With r²SCAN+rVV10, we obtain for ScTe2 (space group Immm) a unit cell volume (Z = 4) of 324.0 Å³. Calculations on Cu3O4 (space group Fd-3m, #227) with SevenNet-0 (machine-learned potential) yield a cell volume V (Z = 8) of 576.3 Å³. Calculations on Li2Os3B2 (space group Pbam, #55) with DFT-PBE yield a unit cell volume of 157.4 Å³, a number of formula units Z of 2 and a volume per atom of 11.24 Å³. With DFT-PBEsol, we obtain for Ba2ScTaO6 (space group P4/mmm, #123) a unit cell volume (Z = 1) of 138.7 Å³.